r²SCAN+rVV10 run on La2ThO [P4/nmm] finished: unit cell volume = 202.9 Å³, number of atoms in the cell = 8
GGA-PBEsol run on Zn2SeS [P-4m2, No. 115] finished: unit cell volume = 85.37 Å³, number of formula units Z = 1
OFR2 run on C3Si [Imm2, No. 44] finished: unit cell volume = 147.6 Å³, number of formula units Z = 4
r²SCAN+rVV10 run on CsLiWS4 [I-4, No. 82] finished: unit cell volume (Z = 2) = 435.3 Å³
SOGGA11 run on SrGaSn3 [I4mm, No. 107] finished: unit cell volume = 302.2 Å³, number of atoms in the cell = 10, volume per atom = 30.22 Å³
GGA-PBEsol run on PbNbO3 [Pm-3m, No. 221] finished: unit cell volume = 66.83 Å³, number of atoms in the cell = 5
PET-OMAD-S (machine-learned potential) run on LaRh2Si2 [I4/mmm, No. 139] finished: unit cell volume = 171.3 Å³, number of atoms in the cell = 10, volume per atom = 17.13 Å³
r²SCAN run on TaSi3C4 [R3m, No. 160] finished: unit cell volume (hexagonal axes) = 271.4 Å³, number of formula units Z = 3
vdW-DF-C09 run on ScNbP2Br2 [Pm, No. 6] finished: unit cell volume (Z = 1) = 136.6 Å³
GGA-PBEsol run on Co3Ni3Ru2 [Pmmm, No. 47] finished: unit cell volume (Z = 1) = 88.06 Å³, volume per atom = 11.01 Å³
GGA-PBEsol run on BaCuTe2 [I-4m2, No. 119] finished: unit cell volume = 231.9 Å³, number of atoms in the cell = 8
HSE06 run on K2PdH3Br [Amm2, No. 38] finished: unit cell volume (14 atoms) = 278.7 Å³